DFT results

formula  symmetry  method  HSE06 Fermi surface complexity factor for electrons  HSE06 conduction-band effective mass in the light-mass direction [m_0]  largest principal electron effective mass (HSE06) [m_0]  minimum vertical separation between the two lowest conduction bands near the CBM (HSE06) [eV]  assured Fermi surface complexity factor for electrons from HSE06  assured electron density-of-states effective mass (HSE06) [m_0]
ZnIn2GeN4  I-42m  HSE06 hybrid DFT  0.9  0.14  0.15  2.84  0.9  0.14